DFT results

## calcium acetylide-I [No. 139], under uniaxial strain of +1.5% in the [110] direction
PET-OMAD-S (machine-learned potential) results
energy relative to the unstrained cell: 1.093 meV/atom
uniaxial stress, positive in tension: 1.454 GPa

## Rb2TlIn2 [I4/mmm]
r²SCAN+rVV10 results
volume: 37 Å³ per atom

## MnF3 [C2/c]
r²SCAN+U results
capacity on filling it with Li: 116 mAh/g
mean voltage of filling it with Li: 4.08 V

## Sc₂Ge₂Se₅ [No. 164], ultrathin sheet, layer number N = 1
rev-vdW-DF2 results
cleavage energy: 0.3 J/m²

## Ti₂Cd [No. 139], lattice parameters set to Ti₂Pd values
PBEsol results
resistivity times mean free path, ρλ (in the basal plane): 9.389 10⁻¹⁶ Ω m²
resistivity times mean free path, ρλ (along c): 16.17 10⁻¹⁶ Ω m²

## K3NaI4 [Pm-3m]
PBEsol results
mean electronic relative permittivity: 3.076
long-wavelength refractive index (mean over directions): 1.754
birefringence (extraordinary less ordinary index): 0.000

## TiMoGe [P3m1]
PBEsol results
elastic constant C13: 134.1 GPa
elastic constant C33: 232.6 GPa
elastic constant C44: 42.52 GPa
Drude plasma energy (mean over directions): 3.361 eV
Drude plasma energy (in the basal plane): 3.174 eV
Drude plasma energy (along c): 3.709 eV

## WMoTe4 [Pmma]
LDA results
theoretical widest gap near the Fermi level: 0.744 eV
theoretical gap between filled and empty levels: 0.744 eV